Simulation summary

P4SeS (P-1) by LDA (remark: doubtful: it relaxed to a cell whose proportions differ from the given one's by over 8%) => cell volume 241.9 Å³, number of formula units Z 2
GaAl4N2As3 (I-4m2) by HSE06 => cell volume 336.5 Å³, number of formula units Z 2
face-centered cubic palladium by RPBE => cell volume (4 atoms) 63.16 Å³
Tl2CaGeS4 (I-42m) by HSE06 => cell volume 419.3 Å³, number of atoms in the cell 16, volume per atom 26.21 Å³